HSE06 predicts that Ca3AsCl3 (space group No. 221) has a HSE06 hole complexity factor of 1.8, a hole mass m_h along the lowest-mass direction with the HSE06 hybrid functional of 0.55 m0, a HSE06 hole effective mass along the heaviest direction of 0.55 m0, a smallest HSE06 direct gap between the top two valence bands near the band edge of 0.00 eV, an assured valence-band Fermi surface complexity factor N_v*K* from HSE06 of 1.8 and an assured hole density-of-states effective mass (HSE06) of 0.81 m0.
HSE06 gives AlNaS2 (space group No. 122) a HSE06 hole complexity factor of 1.2, a hole mass m_h along the lowest-mass direction with the HSE06 hybrid functional of 0.92 m0, a HSE06 hole effective mass along the heaviest direction of 1.78 m0, a smallest HSE06 direct gap between the top two valence bands near the band edge of 0.10 eV, an assured valence-band Fermi surface complexity factor N_v*K* from HSE06 of 1.0 and an assured hole density-of-states effective mass (HSE06) of 1.05 m0.
HSE06 gives RhSbS (space group No. 198) a HSE06 hole complexity factor of 5.9, a hole mass m_h along the lowest-mass direction with the HSE06 hybrid functional of 0.40 m0, a HSE06 hole effective mass along the heaviest direction of 0.40 m0, a smallest HSE06 direct gap between the top two valence bands near the band edge of 0.24 eV, an assured valence-band Fermi surface complexity factor N_v*K* from HSE06 of 5.9 and an assured hole density-of-states effective mass (HSE06) of 1.31 m0.
HSE06 predicts that Si16BC14N (space group P1) has a HSE06 hole complexity factor of 3.5, a hole mass m_h along the lowest-mass direction with the HSE06 hybrid functional of 0.23 m0, a smallest HSE06 direct gap between the top two valence bands near the band edge of 0.46 eV, an assured valence-band Fermi surface complexity factor N_v*K* from HSE06 of 3.5 and an assured hole density-of-states effective mass (HSE06) of 1.29 m0.